Within BEEF-vdW, a Ca₃CuN₂O(110) slab (No. 123) (film thickness 4.9 Å) is found to have a work function of 3.5 eV.
The (010) surface of PtCu2Al (C2/m) (8.3 Å film) was studied in r2SCAN+D3(BJ)-ATM, where its work function equals 4.4 eV.
a Pb₂Bi₂Te₅(0001) slab (No. 164) (top layer Te, then Pb) was studied in r2SCAN+rVV10, where its work function equals 5.7 eV.
The (001) surface of Ti3CO3 (P21/m) (ending in TiO2 over Ti2C) was studied in r2SCAN, where its work function equals 3.6 eV.
W replacing vanadium in a sheet of PtV₂S₆ (site fraction 1/6) was studied in vdW-DF2, where its work function equals 5.6 eV.
a ZrNbNiP(010) slab (No. 11) (film thickness 8.9 Å) was studied in TM, where its work function equals 3.8 eV.
Within r2SCAN, a Ti₃Sn(110) slab (No. 221) (top layer TiSn, then 2 Ti) is found to have a work function of 4.0 eV.
Within r2SCAN, the (011) surface of Cu7Ag (Pmmm) (ending in half a plane of Cu over Cu, Cu, Cu and Ag) is found to have a work function of 4.4 eV.
an YCoGe₂(100) slab (No. 63) (film thickness 10.2 Å) was studied in SG4, where its work function equals 4.1 eV.
Within r2SCAN, a Nb₂Mo(116) slab (No. 139) is found to have a work function of 3.8 eV.
a MgZr₄Rh₅(110) slab (No. 123) (film thickness 9.2 Å) was studied in PBEsol, where its work function equals 4.0 eV.
a Zr₆O₂N(001) slab (No. 58) (top layer Zr₂O, then Zr₂N) was studied in r2SCAN, where its work function equals 2.9 eV.
a CoNi₇Si₈(1̄11) slab (No. 2) (spin-unpolarized) was studied in r2SCAN, where its work function equals 4.7 eV.
The (101) surface of LaPt2GaSi (P4/nmm) was studied in r2SCAN, where its work function equals 3.1 eV.
The (151) surface of Li3Pt6Al (Cmmm) was studied in r2SCAN, where its work function equals 4.6 eV.
Within r2SCAN+rVV10, a free-standing 2D crystal of PdNb₂S₂Se₄ (No. 12) (1 monolayer) is found to have a work function of 5.5 eV.